| Formula | Symmetry | Method | Volume of the conventional unit cell (24 atoms) [Å³] |
|---|---|---|---|
| Ga3IrLi3NbPt2Zr2 | Imm2 | r²SCAN | 366.0 |